Q: What does r2SCAN+rVV10 with HSE06 band edges give for a substitutional Ba impurity at the Au site in K$_2$AuP (Cmcm, No. 63) (in the growth that favours it most)?
A: The defect formation energy of the +1 charge state for E$_F$ at the valence band edge is 1.04 eV, the defect formation energy of the 0 charge state for E$_F$ at the valence band edge is 2.48 eV and the defect formation energy of the -1 charge state for E$_F$ at the valence band edge is 4.55 eV.

Q: What does r²SCAN give for TiNb$_5$Sn$_2$ (P-4m2, No. 115)?
A: The Néel point is 41 K, the mean-field ordering temperature is 56 K and the magnon energy bandwidth is 27 meV.

Q: What does r²SCAN give for ScNi(211) (Pm-3m, No. 221) (no spin)?
A: The work function is 3.3 eV.

Q: What does r2SCAN shifted to the HSE06 gap give for CaCuNpSe3 (Cmcm)?
A: The calculated offset of the absorption onset above the band gap is 0.32 eV, the direct absorption edge (α = 10 μm⁻¹) is 2.45 eV, the 589 nm absorption coefficient due to k-conserving transitions is 7.1 per μm and the η$_{max}$ of an ideal 0.5 μm thick solar cell (direct transitions only) is 23.4 %.

Q: What does HSE06 give for a substitutional Al impurity at the Ga site neighboring a substitutional Be impurity at the Ga site in beta-Ga$_2$O$_3$ (C2/m, No. 12) (remark: shallow levels aren't counted)?
A: The max. stable charge state is 1 e and the lowest stable charge state q$_{min}$ is -1 e.

Q: What does vdW-DF give for SnGeTe$_2$ (Cmcm, No. 63)?
A: The enthalpy of mixing ΔH$_{mix}$ from the I4/mmm end members GeTe and SnTe is 13.84 meV/atom.

Q: What does r²SCAN give for NbRhPt$_2$ (P4/mmm, No. 123)?
A: The ε$_1$ at 633 nm is 14 and the imaginary part of the dielectric function at 633 nm is 43.

Task: estimate the r2SCAN+rVV10 result for HgSnSe(10-10) (P3m1, No. 156) (Hg-terminated, with Sn beneath).
Answer: work function 3.8 eV